Calculated properties

Within r²SCAN+rVV10, a (100)-oriented surface of BaCu2Te2 (Pnma, No. 62) (Ba-terminated, with Te beneath) is found to have a surface energy σ of 0.67 J m⁻².
A (001)-oriented surface of orthorhombic perovskite CaIrO3 (10.5 Å thin film) was studied in LDA (remark: doubtful: it includes the strain energy of another functional's geometry), where its surface energy σ equals 2.00 J m⁻².
A (11-20)-oriented surface of In3AlAs4 (P3m1, No. 156) (4.2 Å thin film) was studied in r²SCAN, where its surface energy σ equals 0.47 J m⁻².
A (001)-oriented surface of Mg4Ti5OsO16 (P1, No. 1) was studied in r²SCAN, where its surface energy σ equals 0.95 J m⁻².
A (110)-oriented surface of ScSeS (C2/m, No. 12) (14.5 Å thin film) was studied in vdW-DF3-opt2 (remark: doubtful: it includes the strain energy of another functional's geometry), where its surface energy σ equals 0.89 J m⁻².
The (211) surface of Ti3ZnO (Pm-3m) was studied in GGA-PBEsol, where its surface energy σ equals 2.03 J m⁻².
Within r²SCAN, a (110)-oriented surface of Fe11Ir5 (P4/mmm, No. 123) is found to have a surface energy σ of 2.51 J m⁻².
Within r²SCAN, a (3-1-21)-oriented surface of CoOs3Si4 (R3, No. 146) is found to have a surface energy σ of 2.20 J m⁻².